With r²SCAN+rVV10, we obtain for an amorphous solid of 58.1% CaO, 27.1% Al2O3, 7.9% SiO2, 6.9% MgO by moles (remark: a learned potential made the glass) a phonon contribution to the entropy at 300 K of 2.10 k_B per atom and a phonon zero-point energy of 77.2 meV/atom.
Calculations on amorphous Co61Ga20Zr19 with r2SCAN meta-GGA (remark: a learned potential made the glass) yield a phonon contribution to the entropy at 300 K of 4.02 k_B per atom and a phonon zero-point energy of 31.4 meV/atom.
With r²SCAN+rVV10, we obtain for amorphous Al45Si43P12 oxide (remark: a learned potential made the glass) a phonon contribution to the entropy at 300 K of 1.68 k_B per atom and a phonon zero-point energy of 99.8 meV/atom.
Calculations on a-Y-Zr-Si-O (cation ratio Y:Zr:Si = 76:17:7) with r²SCAN+rVV10 (remark: a learned potential made the glass) yield a phonon contribution to the entropy at 300 K of 2.45 k_B per atom and a phonon zero-point energy of 64.0 meV/atom.
Calculations on a-Ge-Te-Se-Sn (23 at.% Te, 16 at.% Se and 13 at.% Sn, balance Ge) with r²SCAN+rVV10 (remark: a learned potential made the glass) yield a phonon contribution to the entropy at 300 K of 5.11 k_B per atom and a phonon zero-point energy of 23.9 meV/atom.
With r²SCAN+rVV10, we obtain for a-Se-As-Ge (22 at.% As and 14 at.% Ge, balance Se) (remark: a learned potential made the glass) a phonon contribution to the entropy at 300 K of 4.92 k_B per atom and a phonon zero-point energy of 27.4 meV/atom.
Calculations on a-SnAs₅SbTe₃ with r²SCAN+rVV10 (remark: a learned potential made the glass) yield a phonon contribution to the entropy at 300 K of 5.36 k_B per atom and a phonon zero-point energy of 22.2 meV/atom.
Calculations on amorphous tin indium aluminum oxide (Sn₀.₆₈In₀.₂₁Al₀.₁₁O₁.₈₄) with r²SCAN+rVV10 (remark: a learned potential made the glass) yield a phonon contribution to the entropy at 300 K of 2.35 k_B per atom and a phonon zero-point energy of 69.4 meV/atom.
Calculations on a-Zn₂SnO₄ with r²SCAN+rVV10 (remark: a learned potential made the glass) yield a phonon contribution to the entropy at 300 K of 2.66 k_B per atom and a phonon zero-point energy of 61.8 meV/atom.
With r2SCAN meta-GGA, we obtain for amorphous Fe-Si-P-Ta alloy (14 at.% Si, 7 at.% P and 7 at.% Ta, balance Fe) (remark: a learned potential made the glass; some cells are partly ordered) a phonon contribution to the entropy at 300 K of 3.40 k_B per atom and a phonon zero-point energy of 40.0 meV/atom.
With r²SCAN+rVV10, we obtain for amorphous Si89La11 oxide (remark: a learned potential made the glass) a phonon contribution to the entropy at 300 K of 1.84 k_B per atom and a phonon zero-point energy of 99.8 meV/atom.
With r²SCAN+rVV10, we obtain for a-B:H (44 at.% H, density 1.771 g/cm³) (remark: a learned potential made the glass; the glass is under strong stress) a phonon contribution to the entropy at 300 K of 0.611 k_B per atom and a phonon zero-point energy of 192 meV/atom.
Calculations on amorphous Al57B35Si8 oxide with r²SCAN+rVV10 (remark: a learned potential made the glass) yield a phonon contribution to the entropy at 300 K of 1.53 k_B per atom and a phonon zero-point energy of 106 meV/atom.
Calculations on a-Te-Ga-Sb-Se (28 at.% Ga, 27 at.% Sb and 6 at.% Se, balance Te) with r²SCAN+rVV10 (remark: a learned potential made the glass) yield a phonon contribution to the entropy at 300 K of 5.38 k_B per atom and a phonon zero-point energy of 21.5 meV/atom.
With r²SCAN+rVV10, we obtain for amorphous aluminum tin indium gallium oxide (Al₀.₃₅Sn₀.₃₁In₀.₂Ga₀.₁₄O₁.₆₅₅) (remark: a learned potential made the glass) a phonon contribution to the entropy at 300 K of 2.14 k_B per atom and a phonon zero-point energy of 75.0 meV/atom.
With r²SCAN+rVV10, we obtain for a-As-Se-Ge (33 at.% Se and 21 at.% Ge, balance As) (remark: a learned potential made the glass) a phonon contribution to the entropy at 300 K of 4.63 k_B per atom and a phonon zero-point energy of 28.6 meV/atom.